Compound; Space group; Functional; Result
SrSmCoO4; I4mm; hybrid DFT (HSE06); "unit cell volume 168.7 Å³; number of atoms in the cell 14; volume per atom 12.05 Å³"
Pt3In; P6_3/mmc; DFT-PBEsol; "unit cell volume 128.0 Å³; number of atoms in the cell 8"